First-principles data

Q: What does PET-OMAD-S (machine-learned potential) give for Ti2In [I4/mmm]?
A: The unit cell volume (Z = 2) is 108.8 Å³ and the volume per atom is 18.14 Å³.

Q: What does TM give for HfZrCGe [P-6m2]?
A: The unit cell volume (8 atoms) is 127.3 Å³.